Simulation summary

[GGA-PBE] antifluorite Na2O: conventional cell volume = 175.0 Å³, number of formula units Z = 4
[GGA-PBEsol] Pb2DyTaO6 (lead dysprosium tantalum oxide) in R3: conventional cell volume (hexagonal axes) = 433.5 Å³, number of formula units Z = 3